Calculated properties

Within r2SCAN+rVV10, the (110) surface of Ba2TaS4 (space group I4/mmm) is found to have a surface formation energy of 0.67 J/m2.

a (10-11)-oriented Ti2AsTe surface (space group P-6m2) was studied in r2SCAN meta-GGA, where its surface formation energy equals 0.82 J/m2.

A (001) slab of tantalum rhenium carbide TaReC (space group P4/nmm) was studied in r2SCAN meta-GGA, where its surface formation energy equals 1.90 J/m2.

Within r2SCAN meta-GGA, a (10-11) slab of scandium beryllium silicide ScBeSi (space group P6_3/mmc) is found to have a surface formation energy of 1.80 J/m2.

Within r2SCAN+rVV10, a (211) slab of yttrium fluoride YF3 (space group Pm-3m) is found to have a surface formation energy of 0.85 J/m2.

Within EAM (force field), the (110) surface of ZrTiFe2 (space group P4/mmm) (10.7 Å film) is found to have a surface formation energy of 2.13 J/m2.

A (001) slab of Ca3MgPd3 intermetallic (space group Cmcm) (top layer half a layer of Mg, then Pd) was studied in r2SCAN meta-GGA, where its surface formation energy equals 0.96 J/m2.

The (01-12) surface of CoNi3 (space group R-3m) was studied in r2SCAN meta-GGA, where its surface formation energy equals 2.28 J/m2.